First-principles data

Au₂MgSiSe₂Te₂ [C2] by B3LYP -> calculated band gap 2.51 eV
ZrTiN [Cmmm] by WC -> calculated band gap 0.00 eV
Cu2NiSiO4 [P2/m], +1.6% uniaxial strain along [001] by PBE0 -> calculated band gap 3.61 eV
Na₂B₄O₇ [I4₁cd] by DD-RSH-CAM -> calculated band gap 10.54 eV
FeCo₅, (010) film, with a thickness of about 10 Å by GGA-PBEsol -> calculated band gap 0.00 eV
NiBiAs [P21/c] by r²SCAN -> calculated band gap 0.00 eV
C₆H₇N₃O₃ [P2₁/c], biaxially strained by +0.8% in the (001) plane by HSE06+D3(BJ) -> calculated band gap 4.19 eV
BaRhPdInSn [P4/nmm] by r²SCAN -> calculated band gap 0.00 eV